When LiNi3O4 (C2/m) (start: r²SCAN+U) is calculated with spin-polarised G0W0 from r²SCAN+U (with PBEsol+U's spin-orbit coupling added), the splitting between majority- and minority-spin conduction band minima (r²SCAN+U+G0W0, SOC included) is 1.45 eV and the energy of the lowest empty d state above the CBM (G0W0 on r2SCAN+U, with SOC) is 0.00 eV.